Calculated properties

M-Nb2O5, free holes by r²SCAN + spin-orbit coupling (remark: The holes are so heavy that they may hop rather than move in bands, which the calculation assumes) => thermoelectric power at 300 K and a carrier density of 1e+18 cm⁻³ 753 uV/K, thermoelectric power at 300 K and a carrier density of 1e+19 cm⁻³ 555 uV/K, thermoelectric power at 300 K and a carrier density of 1e+20 cm⁻³ 358 uV/K, thermoelectric power at 300 K and a carrier density of 1e+21 cm⁻³ 168 uV/K
C4H10CuN2O4 (space group C2/m) by r²SCAN+rVV10 => abs(CQ) for Cu 43.1 MHz, highest-frequency Cu NQR line 23.9 MHz
La3MnGaS7 (space group P6_3) by r2SCAN => ratio of bulk modulus to shear modulus 1.99, longitudinal sound velocity 4.67 km s⁻¹, transverse speed of sound 2.56 km s⁻¹, mean sound velocity vm 2.86 km s⁻¹, Debye temperature θD 299 K, κph,min 0.67 W/mK
Sc4Ni2InSi4 (space group C2/m) by r2SCAN => volume-normalized absorption cross section of a small nanosphere in water (400–700 nm) 14 μm²/μm³, volume-normalized absorption cross section of a small nanosphere in water (700–1350 nm) 5.0 μm²/μm³
Ti6CoPd (space group I4/mmm) by EAM (force field) => bulk elastic modulus 127 GPa
Sr3Hf2PbO9 (space group P-3m1) by r2SCAN (remark: doubtful) => hole effective mass mh* harmonically averaged over directions 1.266 m_0
monoclinic ZrO2, chlorine–vacancy complex (ClO–VO) by HSE06 => complex binding energy (EF at midgap, > 0 is attractive) 0.49 eV, complex binding energy (EF at the CBM, > 0 is attractive) 0.29 eV, complex binding energy (neutral defects, > 0 is attractive) 0.36 eV
Zn2AsPO7 (space group Cm) by r2SCAN => b-axis hole effective mass 1.1 m_0, effective mass of holes at an angle of 17° to [101] 1.2 m_0, effective mass of holes at an angle of 3° to [10−1] 6.1 m_0
CsCuCrTe2Se (space group P2_1/m) by r²SCAN+rVV10 => on-site magnetic moment m_Cu -0.04 Bohr magnetons, on-site magnetic moment m_Cr 2.96 Bohr magnetons, on-site magnetic moment m_Se -0.08 Bohr magnetons
WCo8 (space group I4/mmm) by r2SCAN => optical dielectric constant (real part, 633 nm) -2.1, ε″(633 nm) 34
Ca2NbO4F (space group Pnma), ion: O, by: vacancy, directions: 1 by a learned potential (on structures that it relaxed and DFT didn't) (remark: here with no correction for the supercell's size) => O vacancy migration barrier along the lowest-energy path (machine-learning potential) 0.54 eV
GaSBr (space group C2/m), in the AlSBr lattice by rVV10 (remark: without LO-TO splitting) => highest phonon wavenumber at q = 0 (without LO–TO splitting) 344 cm⁻¹